Calculated properties

Pt₈Fe (I4/mmm, no. 139) was studied in r2SCAN, where its volume of the conventional unit cell equals 270.4 Å³ and its number of atoms in the cell equals 18.

NiIrZrMg (F-43m, no. 216) was studied in PBEsol, where its volume of the conventional unit cell equals 248.5 Å³ and its number of atoms in the cell equals 16.

Co₂Fe₄Ti₇ (C2/m, no. 12) was studied in EAM (force field), where its volume of the conventional unit cell equals 374.8 Å³, its number of formula units Z equals 2 and its volume per atom equals 14.41 Å³.

WHfO₅ (Pm, no. 6) was studied in PBE, where its volume of the conventional unit cell equals 98.32 Å³ and its number of formula units Z equals 1.

Within HSE03, Pt₄Mo (I4/m, no. 87) is found to have a volume of the conventional unit cell (10 atoms) of 150.3 Å³.

BeLi₂Cl₄ (I-42m, no. 121) was studied in r2SCAN, where its volume of the conventional unit cell equals 304.2 Å³ and its number of atoms in the cell equals 14.

Within HSE06, Mg2ZnAs2 (P3m1) is found to have a volume of the conventional unit cell (5 atoms) of 100.3 Å³ and a volume per atom of 20.06 Å³.

Ir2GeTe (Pmc21) was studied in r2SCAN+rVV10, where its volume of the conventional unit cell equals 140.9 Å³ and its number of atoms in the cell equals 8.

K2ThI6 (P-31m) was studied in rev-vdW-DF2, where its volume of the conventional unit cell equals 430.9 Å³ and its number of atoms in the cell equals 9.

Cs₈S₄H₇Se₃F (Pm, no. 6) was studied in r2SCAN+rVV10, where its volume of the conventional unit cell (23 atoms) equals 620.5 Å³.

BaB2Se6 (Cmce) was studied in PBE, where its volume of the conventional unit cell (Z = 4) equals 950.4 Å³ and its volume per atom equals 26.40 Å³.

Within r2SCAN, Ga₂CrV₃C₂ (P3m1, no. 156) is found to have a volume of the conventional unit cell of 93.76 Å³ and a number of formula units Z of 1.

Within PBE, PtZrGe (F-43m, no. 216) is found to have a volume of the conventional unit cell (Z = 4) of 238.8 Å³.

Within r2SCAN, TbNiSi (Pnma) is found to have a volume of the conventional unit cell (12 atoms) of 204.0 Å³.

Within r2SCAN, Ga₃Rh₂MnTi₃ (P-62m, no. 189) is found to have a volume of the conventional unit cell (Z = 1) of 129.5 Å³ and a volume per atom of 14.39 Å³.

indium monotelluride (R3m, no. 160) was studied in r2SCAN+rVV10, where its volume of the conventional unit cell (hexagonal axes, Z = 6) equals 429.2 Å³ and its volume per atom equals 35.77 Å³.

Zr₄GeSb₃ (Pm-3m, no. 221) was studied in r2SCAN, where its volume of the conventional unit cell equals 191.4 Å³ and its number of atoms in the cell equals 8.

GaAg₂Te₂Br (I-4m2, no. 119) was studied in HSE06, where its volume of the conventional unit cell equals 373.3 Å³ and its number of formula units Z equals 2.

rubidium (Im-3m, no. 229) was studied in vdW-DF3-opt2, where its volume of the conventional unit cell (2 atoms) equals 167.6 Å³ and its volume per atom equals 83.78 Å³.

YCoAl2 (Cmcm) was studied in PBEsol, where its volume of the conventional unit cell (Z = 4) equals 274.7 Å³ and its volume per atom equals 17.17 Å³.

Within r2SCAN, AuCu3-type Pd₃La is found to have a volume of the conventional unit cell of 74.20 Å³ and a number of atoms in the cell of 4.

Hf₄SiC₅ (R3m, no. 160) was studied in r2SCAN+rVV10, where its volume of the conventional unit cell (hexagonal axes) equals 436.5 Å³ and its number of formula units Z equals 3.

Within PET-MAD-S 1.6 (machine-learned potential), Zn₃Hg₂Cd₄Mg₃S₁₂ (P31m, no. 157) is found to have a volume of the conventional unit cell of 559.4 Å³ and a number of formula units Z of 1.

Ru₄NbY₃ (P4/mmm, no. 123) was studied in LDA, where its volume of the conventional unit cell equals 140.4 Å³ and its number of atoms in the cell equals 8.

Within r2SCAN+SOC, Cu₄RhNb (F-43m, no. 216) is found to have a volume of the conventional unit cell (Z = 4) of 303.8 Å³.

garnet Y₃Li₃Te₂O₁₂ was studied in HSE06, where its volume of the conventional unit cell equals 1843 Å³ and its number of atoms in the cell equals 160.

SnZrSr₂O₆ (P4/mmm, no. 123) was studied in HSE06, where its volume of the conventional unit cell (Z = 1) equals 137.9 Å³.

Cs2RbVF7 (P4/mbm) was studied in PBE+U, where its volume of the conventional unit cell equals 460.5 Å³ and its number of formula units Z equals 2.

Within r2SCAN+U+rVV10, Bi3CuO6 (P2/m) is found to have a volume of the conventional unit cell of 143.5 Å³ and a number of atoms in the cell of 10.

Within PBEsol, Bi₂In₄SeS (I-4m2, no. 119) is found to have a volume of the conventional unit cell of 422.6 Å³ and a number of atoms in the cell of 16.

Ga₅Pd (I4/mcm, no. 140) was studied in PBEsol, where its volume of the conventional unit cell equals 407.4 Å³ and its number of formula units Z equals 4.

GaZnZrHf (I-4m2, no. 119) was studied in PBEsol, where its volume of the conventional unit cell equals 141.5 Å³ and its number of atoms in the cell equals 8.